Computed values

r2SCAN+rVV10 gives monolayer MoSTe stacked on monolayer ZrSe2 (remark: unreliable, as it has next to no gap) a binding energy of 16.51 meV/Å² and a spacing of 3.666 Å.

r2SCAN with HSE06 band edges predicts that the point defect Mo_i in powellite (CaMoO4) (remark: further charges may be stable) has a unpaired electrons (charge +4) of 0.00, a unpaired electrons (charge +3) of 1, a unpaired electrons (charge +1) of 1 and a unpaired electrons (charge 0) of 0.00.

r2SCAN meta-GGA predicts that the (14-50) facet of Tm6ReO12 (space group R-3) (Tm2O2 (out of Tm6ReO8) termination above 2 O, Tm4ReO6 (out of Tm6ReO8) and 2 O) has a surface energy of 1.63 J/m².

ωB97X predicts that LiMgGaO3 (space group Imm2) (on the lattice of LiMgInO3) has a theoretical smallest direct gap of 9.075 eV.

PET-OMat-S (machine-learned potential) predicts that the point defect Cu_Mg in Mg3RhPd2Ga3 (space group P-62m) (1 in 9) has a substitution energy of 0.84 eV.

HSE06 with spin-orbit coupling where it matters, at 300 K predicts that BaSr3Bi2O (space group I4mm) has a density-of-states mass of the electrons in HSE06 of 0.27 mₑ.

r2SCAN meta-GGA predicts that CaMg2In8 (space group C2/m) has an interband ε2 (3 eV) of 6.9 and an interband ε2 (5 eV) of 1.7.

r2SCAN meta-GGA predicts that the (100) facet of ScCoC2 (space group P4/nmm) (ScCoC2 termination above ScCoC2) has a surface energy of 2.38 J/m².

r2SCAN meta-GGA gives LaRhIn4Si2 (space group P4/mmm) an elastic constant C33 of 124.9 GPa, an elastic constant C44 of 43.02 GPa, a Poisson's ratio (Hill average) of 0.345, a longitudinal speed of sound in a polycrystal of 4.127 km/s, a transverse speed of sound in a polycrystal of 2.008 km/s and an elastic Debye temperature of 238.9 K.

HSE06 hybrid DFT gives the (110) facet of ordered PbS0.6Se0.4 (space group I4/mmm) (6.0 Å film) a mean distance to the nearest neighbour of 2.700 Å, a distance between the film's outermost nuclei of 2.835 Å and a shortest distance between two atoms of 2.645 Å.

SG4 gives Pb2Ta2O7 (space group C2/m) a mean electron effective mass of 1.03 electron masses.

r2SCAN+rVV10 predicts that hexagonal YGa2(10-11) on cubic CaSe(100) (remark: this method failed a lab check: work of separation) has a work of separation of 0.66 J/m².

r2SCAN meta-GGA gives AuInSn (space group Pnma) a nearest neighbours (Au–Sn) of 2.85 Å and a nearest neighbours (Au–In) of 2.87 Å.

r2SCANh gives TiTeO4 (space group Pna21) a formation energy of -2.10 eV per atom.

r2SCAN meta-GGA gives Rh2ZnIn (space group P4/mmm) a permittivity at 633 nm (ε1) of -0.44 and a permittivity at 633 nm (ε2) of 20.

r2SCAN meta-GGA gives LiSr2CoN2 (space group P42/mnm) (remark: without LO-TO splitting) a highest zone-center phonon frequency of 683 cm⁻¹.